First-principles data

BLYP run on ZnFeCo2 (P4/mmm) finished: unit cell volume = 48.93 Å³, number of atoms in the cell = 4
SevenNet-0 (machine-learned potential) run on ZrRuPb2O6 (I4/m) finished: unit cell volume = 271.0 Å³, number of atoms in the cell = 20
SCAN run on RhLi2Sb (F-43m) finished: volume of the conventional unit cell = 236.8 Å³, number of atoms in the cell = 16
DFT (r2SCAN) run on CoMn2Ca2As3 (Cmcm) finished: unit cell volume (32 atoms) = 672.6 Å³
DFT-PBEsol run on AuY2LiO2Te2 (P-4m2) finished: unit cell volume = 153.3 Å³, number of atoms in the cell = 8, volume per atom = 19.16 Å³
r²SCAN+rVV10 run on Al4Sb3As (I-42m) finished: unit cell volume = 439.0 Å³, number of formula units Z = 2
DFT (r2SCAN) run on MgLi2GeCl6 (R3) finished: volume of the unit cell (hexagonal axes, Z = 3) = 633.3 Å³
DFT (r2SCAN) run on Pd2PtSe4 (Imma) finished: volume of the conventional unit cell = 587.7 Å³, number of formula units Z = 4